Simulation summary

[r2SCAN meta-GGA] U2Mo3Ge4 (P21/c): unit cell volume = 323.8 Å³, number of atoms in the cell = 18, volume per atom = 17.99 Å³
[HSE06 hybrid DFT] YMn2SnSi (Cmcm): cell volume V (Z = 4) = 409.8 Å³
[r2SCAN meta-GGA] SrCaLaCu₂ZnSi₃ (C2/m): unit-cell volume = 779.0 Å³, number of formula units Z = 4, volume per atom = 21.64 Å³
[MACE-MPA-0+D3(BJ) (machine-learned potential)] CuNbO₃ (R3̄c): cell volume V (hexagonal axes) = 340.8 Å³, number of formula units Z = 6